Simulation summary

With r2SCAN+rVV10, we obtain for rhombohedral Cs$_2$KBiCl$_6$ [R-3, no. 148] a cell volume V (hexagonal axes) of 1039 Å³ and a number of formula units Z of 3.

With r²SCAN, we obtain for cubic Cu$_7$Al [Fm-3m, no. 225] a cell volume V of 376.8 Å³, a number of formula units Z of 4 and a volume per atom of 11.77 Å³.

Calculations on CaCd2ZnTe4 [I-4] with GGA-PBEsol yield a cell volume V (16 atoms) of 552.7 Å³.

Calculations on monoclinic MgZnCdSe$_2$Te [Cm, no. 8] with r2SCAN+rVV10 yield a cell volume V of 662.8 Å³ and a number of atoms in the cell of 24.

Calculations on Sc2TiZn3 [P4/mmm] with r²SCAN yield a cell volume V of 103.9 Å³ and a number of formula units Z of 1.

Calculations on triclinic Ag$_4$Se [P-1, no. 2] with r2SCAN+rVV10 yield a cell volume V (Z = 2) of 200.0 Å³.

With PET-OMat-S (machine-learned potential), we obtain for rhombohedral In$_4$N$_3$P [R3m, no. 160] a cell volume V (hexagonal axes, 24 atoms) of 440.3 Å³.

With PET-OMat-S (machine-learned potential), we obtain for rhombohedral BaCaCuAl [R3m, no. 160] a cell volume V (hexagonal axes) of 399.4 Å³ and a number of atoms in the cell of 12.